DFT results

Task: estimate the r²SCAN result for TaPd [P4/nmm, tetragonal].
Answer: unit-cell volume (Z = 2) 65.56 Å³

Task: estimate the r²SCAN result for BaSn$_{2}$ [P-3m1, trigonal].
Answer: unit-cell volume (Z = 1) 107.8 Å³

Task: estimate the GGA-PBE result for trirutile-type MgBi$_{2}$O$_{6}$.
Answer: unit cell volume (Z = 2) 239.6 Å³

Task: estimate the r²SCAN result for Ti2BC [C2/m].
Answer: unit-cell volume (64 atoms) 687.4 Å³

Task: estimate the GGA-PBEsol result for MgScNO [P4/mmm, tetragonal].
Answer: conventional cell volume (4 atoms) 41.80 Å³ and volume per atom 10.45 Å³

Task: estimate the PET-MAD-S 1.6 (machine-learned potential) result for BaCaHf$_{2}$O$_{6}$ [Pm, monoclinic].
Answer: cell volume V 142.1 Å³ and number of formula units Z 1

Q: What does GGA-PBE give for BaZrAl$_{4}$SiGe$_{3}$ [Pm, monoclinic]?
A: The unit cell volume is 217.9 Å³, the number of formula units Z is 1 and the volume per atom is 21.79 Å³.

Q: What does GGA-PBEsol give for Ba$_{2}$MgB$_{2}$O$_{6}$ [R-3m, rhombohedral]?
A: The cell volume (hexagonal axes) is 402.2 Å³ and the number of formula units Z is 3.